Calculated properties

## ScPtCuGa (space group F-43m)
r²SCAN results
volume of the unit cell: 246.0 Å³
number of formula units Z: 4

## NiB (space group Pbca)
r²SCAN results
volume of the unit cell (Z = 8): 128.6 Å³

## Sc2ZrRh3Si3 (space group Amm2)
r²SCAN results
volume of the unit cell: 284.0 Å³
number of formula units Z: 2
volume per atom: 15.78 Å³

## KLa2MnS5 (space group I4/mcm, tetragonal)
r²SCAN results
volume of the unit cell (Z = 4): 885.6 Å³

## La2Os3B5 (space group C2, monoclinic)
r²SCAN+rVV10 results
volume of the unit cell: 283.4 Å³
number of atoms in the cell: 20

## ReMoO6 (space group P4mm, tetragonal)
SevenNet-0 (machine-learned potential) results
volume of the unit cell (8 atoms): 113.4 Å³

## Mg3Ni2Zn (space group Fd-3m, cubic)
r²SCAN results
volume of the unit cell: 1485 Å³
number of formula units Z: 16
volume per atom: 15.47 Å³

## dimolybdenum nitride (Mo2N) (space group P-31m, trigonal)
MACE-MPA-0 (machine-learned potential) results
volume of the unit cell (9 atoms): 111.6 Å³

## FeAg3 (space group Pm-3m, cubic)
PBE results
remark: not the ground state
volume of the unit cell: 67.24 Å³
number of formula units Z: 1
volume per atom: 16.81 Å³

## ferroelectric LiTaO3 (space group R3c)
MACE-MPA-0 (machine-learned potential) results
volume of the unit cell (hexagonal axes): 326.0 Å³
number of atoms in the cell: 30

## cadmium indium telluride (CdIn2Te4) (space group P1, triclinic)
PBE results
volume of the unit cell (Z = 2): 521.0 Å³
volume per atom: 37.21 Å³

## InAl3N4 (space group Pmn21)
PBEsol results
volume of the unit cell: 185.1 Å³
number of atoms in the cell: 16
volume per atom: 11.57 Å³

## rutile (titania)
PET-MAD-S 1.6+D3(BJ) (machine-learned potential) results
volume of the unit cell (Z = 2): 61.86 Å³

## NaSmGeO4 (space group Pnma, orthorhombic)
r²SCAN results
volume of the unit cell (Z = 4): 406.0 Å³

## InBPSb (space group R3m, rhombohedral)
PBE results
volume of the unit cell (hexagonal axes): 268.5 Å³
number of formula units Z: 3

## yttrium orthotantalate (YTaO4) (space group Cmmm, orthorhombic)
SevenNet-l3i5 (machine-learned potential) results
volume of the unit cell (12 atoms): 163.9 Å³

## Zr2CO (space group P6_3mc, hexagonal)
r²SCAN results
volume of the unit cell (8 atoms): 101.2 Å³

## Al2Ga2NPAs2 (space group C2, monoclinic)
HSE06 results
volume of the unit cell (Z = 2): 296.8 Å³

## Fr2RbPbF6 (space group Fm-3m, cubic)
r²SCAN results
volume of the unit cell: 940.4 Å³
number of atoms in the cell: 40

## zinc aluminate (ZnAl2O4) (space group Cmcm, orthorhombic)
HSE06 results
volume of the unit cell (28 atoms): 241.5 Å³

## Ba6IrO2 (space group C2/c, monoclinic)
r²SCAN+rVV10 results
volume of the unit cell (36 atoms): 1534 Å³
volume per atom: 42.60 Å³

## pyrite-type stannic oxide
HSE06 results
volume of the unit cell (12 atoms): 131.6 Å³
volume per atom: 10.97 Å³

## Pt3Ag7 (space group Pmm2, orthorhombic)
r²SCAN results
volume of the unit cell (Z = 1): 165.1 Å³

## Ni4Co2AuIn3 (space group Pm, monoclinic)
SevenNet-l3i5 (machine-learned potential) results
volume of the unit cell: 158.3 Å³
number of atoms in the cell: 10